First-principles data

## PtHf$_2$Se$_4$Te$_2$ (Cm, #8), nanosheet, layer count 2
HSE06+D3 results
energy of cleavage: 0.29 J/m2

## Ga$_2$RaBr$_6$ (R3, #146), nanosheet, layer count 4
r2SCAN+D3(BJ)+SOC results
energy of cleavage: 0.15 J/m2

## TaMoReSe6 (Cm), sheet, 2 layers
r2SCAN+rVV10 results
energy of cleavage: 0.38 J/m2

## AsP$_5$ (Cm, #8), nanosheet, 1 monolayer
HSE06+D3 results
energy of cleavage: 0.29 J/m2